First-principles data

crystal	symmetry	functional	√⟨u_c²⟩ of Nd at 298 K [angstrom]	rms displacement of Nd perpendicular to c at 298 K [angstrom]	√⟨u_c²⟩ of Te at 298 K [angstrom]	rms displacement of Te perpendicular to c at 298 K [angstrom]	√⟨u_c²⟩ of Cl at 298 K [angstrom]	rms displacement of Cl perpendicular to c at 298 K [angstrom]
NdTeCl	P4/nmm	r2SCAN+rVV10	0.086	0.088	0.084	0.091	0.098	0.094